Computed values

Q: What does r2SCAN give for Hf2RhIrGe2 (hafnium rhodium iridium germanide) (space group Pmc21)?
A: The unscreened plasma frequency is 2.89 eV, the √⟨v_F²⟩ is 2.92 ×10⁵ m/s, the product of electrical resistivity ρ and carrier mean free path λ is 17.9 ×10⁻¹⁶ Ω m², the lowest free-carrier plasma energy is 2.61 eV, the maximum Drude plasma frequency is 3.27 eV and the product of resistivity and electron mean free path along the most favourable axis is 14.9 ×10⁻¹⁶ Ω m².

Q: What does r2SCAN give for Ti6AlP2 (titanium aluminum phosphide) (space group P-62m)?
A: The unscreened plasma frequency is 2.28 eV, the √⟨v_F²⟩ is 2.91 ×10⁵ m/s, the product of electrical resistivity ρ and carrier mean free path λ is 28.1 ×10⁻¹⁶ Ω m², the lowest free-carrier plasma energy is 1.83 eV, the maximum Drude plasma frequency is 2.99 eV and the product of resistivity and electron mean free path along the most favourable axis is 16.5 ×10⁻¹⁶ Ω m².

Q: What does r2SCAN give for VMn2Al3 (space group P4mm)?
A: The unscreened plasma frequency is 3.52 eV, the √⟨v_F²⟩ is 4.16 ×10⁵ m/s, the product of electrical resistivity ρ and carrier mean free path λ is 17.4 ×10⁻¹⁶ Ω m², the lowest free-carrier plasma energy is 1.31 eV, the maximum Drude plasma frequency is 4.21 eV and the product of resistivity and electron mean free path along the most favourable axis is 12.3 ×10⁻¹⁶ Ω m².

Q: What does r²SCAN+rVV10 give for Sr4AuN2 (strontium gold nitride) (space group Cmcm)?
A: The unscreened plasma frequency is 2.39 eV, the √⟨v_F²⟩ is 4.00 ×10⁵ m/s, the product of electrical resistivity ρ and carrier mean free path λ is 35.4 ×10⁻¹⁶ Ω m², the lowest free-carrier plasma energy is 1.15 eV, the maximum Drude plasma frequency is 3.53 eV and the product of resistivity and electron mean free path along the most favourable axis is 16.2 ×10⁻¹⁶ Ω m².

Task: estimate the r2SCAN result for CePd3In2 (space group Pnma).
Answer: unscreened plasma frequency 2.92 eV, √⟨v_F²⟩ 3.83 ×10⁵ m/s, product of electrical resistivity ρ and carrier mean free path λ 23.9 ×10⁻¹⁶ Ω m², lowest free-carrier plasma energy 2.07 eV, maximum Drude plasma frequency 3.83 eV and product of resistivity and electron mean free path along the most favourable axis 14.0 ×10⁻¹⁶ Ω m²

Task: estimate the r2SCAN result for Ca2ZnIn5 (space group I4/mmm).
Answer: unscreened plasma frequency 6.44 eV, √⟨v_F²⟩ 9.96 ×10⁵ m/s, product of electrical resistivity ρ and carrier mean free path λ 12.5 ×10⁻¹⁶ Ω m², lowest free-carrier plasma energy 6.30 eV, maximum Drude plasma frequency 6.51 eV and product of resistivity and electron mean free path along the most favourable axis 12.3 ×10⁻¹⁶ Ω m²

Q: What does r²SCAN+rVV10 give for Ba2SnGeTe5 (space group Cmc21)?
A: The unscreened plasma frequency is 1.21 eV, the √⟨v_F²⟩ is 3.27 ×10⁵ m/s, the product of electrical resistivity ρ and carrier mean free path λ is 118 ×10⁻¹⁶ Ω m², the lowest free-carrier plasma energy is 0.95 eV, the maximum Drude plasma frequency is 1.56 eV and the product of resistivity and electron mean free path along the most favourable axis is 77.2 ×10⁻¹⁶ Ω m².

Q: What does r²SCAN+rVV10 give for Ba2TeSe3 (space group Immm)?
A: The unscreened plasma frequency is 3.73 eV, the √⟨v_F²⟩ is 10.8 ×10⁵ m/s, the product of electrical resistivity ρ and carrier mean free path λ is 46.4 ×10⁻¹⁶ Ω m², the lowest free-carrier plasma energy is 0.16 eV, the maximum Drude plasma frequency is 6.22 eV and the product of resistivity and electron mean free path along the most favourable axis is 19.1 ×10⁻¹⁶ Ω m².

Q: What does r2SCAN give for Y2HfIr4Si3 (yttrium hafnium iridium silicide) (space group P-4m2)?
A: The unscreened plasma frequency is 3.18 eV, the √⟨v_F²⟩ is 4.36 ×10⁵ m/s, the product of electrical resistivity ρ and carrier mean free path λ is 21.9 ×10⁻¹⁶ Ω m², the lowest free-carrier plasma energy is 2.56 eV, the maximum Drude plasma frequency is 3.45 eV and the product of resistivity and electron mean free path along the most favourable axis is 18.4 ×10⁻¹⁶ Ω m².

Task: estimate the r2SCAN result for MgZrCoRh (space group P4mm).
Answer: unscreened plasma frequency 2.40 eV, √⟨v_F²⟩ 3.04 ×10⁵ m/s, product of electrical resistivity ρ and carrier mean free path λ 28.7 ×10⁻¹⁶ Ω m², lowest free-carrier plasma energy 1.53 eV, maximum Drude plasma frequency 2.73 eV and product of resistivity and electron mean free path along the most favourable axis 22.5 ×10⁻¹⁶ Ω m²

Task: estimate the r2SCAN result for MoCoGe (space group Pnma).
Answer: unscreened plasma frequency 1.93 eV, √⟨v_F²⟩ 2.01 ×10⁵ m/s, product of electrical resistivity ρ and carrier mean free path λ 28.6 ×10⁻¹⁶ Ω m², lowest free-carrier plasma energy 1.85 eV, maximum Drude plasma frequency 1.98 eV and product of resistivity and electron mean free path along the most favourable axis 27.5 ×10⁻¹⁶ Ω m²

Task: estimate the r²SCAN+rVV10 result for Ba6Au2TlI3 (barium gold thallium iodide) (space group C2/m).
Answer: unscreened plasma frequency 1.42 eV, √⟨v_F²⟩ 2.79 ×10⁵ m/s, product of electrical resistivity ρ and carrier mean free path λ 73.6 ×10⁻¹⁶ Ω m², lowest free-carrier plasma energy 0.65 eV, maximum Drude plasma frequency 1.73 eV and product of resistivity and electron mean free path along the most favourable axis 48.9 ×10⁻¹⁶ Ω m²

Task: estimate the r2SCAN result for Pt4La2As3P (space group P-4m2).
Answer: unscreened plasma frequency 3.79 eV, √⟨v_F²⟩ 6.45 ×10⁵ m/s, product of electrical resistivity ρ and carrier mean free path λ 23.0 ×10⁻¹⁶ Ω m², lowest free-carrier plasma energy 2.69 eV, maximum Drude plasma frequency 4.24 eV and product of resistivity and electron mean free path along the most favourable axis 18.2 ×10⁻¹⁶ Ω m²

Q: What does r2SCAN give for Ba2Rh2Sn2N (barium rhodium tin nitride) (space group C2/m)?
A: The unscreened plasma frequency is 3.78 eV, the √⟨v_F²⟩ is 4.99 ×10⁵ m/s, the product of electrical resistivity ρ and carrier mean free path λ is 18.5 ×10⁻¹⁶ Ω m², the lowest free-carrier plasma energy is 2.25 eV, the maximum Drude plasma frequency is 4.38 eV and the product of resistivity and electron mean free path along the most favourable axis is 14.1 ×10⁻¹⁶ Ω m².

Q: What does r2SCAN give for the La-Y-Al compound La3YAl8 (space group P3m1)?
A: The unscreened plasma frequency is 3.36 eV, the √⟨v_F²⟩ is 3.80 ×10⁵ m/s, the product of electrical resistivity ρ and carrier mean free path λ is 18.3 ×10⁻¹⁶ Ω m², the lowest free-carrier plasma energy is 3.24 eV, the maximum Drude plasma frequency is 3.58 eV and the product of resistivity and electron mean free path along the most favourable axis is 16.2 ×10⁻¹⁶ Ω m².

Task: estimate the r2SCAN result for Zr2GaN (zirconium gallium nitride) (space group R3m).
Answer: unscreened plasma frequency 3.93 eV, √⟨v_F²⟩ 5.12 ×10⁵ m/s, product of electrical resistivity ρ and carrier mean free path λ 16.8 ×10⁻¹⁶ Ω m², lowest free-carrier plasma energy 2.95 eV, maximum Drude plasma frequency 4.34 eV and product of resistivity and electron mean free path along the most favourable axis 14.4 ×10⁻¹⁶ Ω m²